Computed values

r2SCAN+U gives Ra2Cu(OH)6 (P21/c, #14) a distance to the convex hull of 0.0 meV/atom, a ρ of 5.90 g/cc and a formation enthalpy with spin-orbit coupling of -1.639 eV atom⁻¹.
GGA-PBEsol predicts that Sr2LaTaO6 (C2/m, #12) has a B_0 of 133 GPa.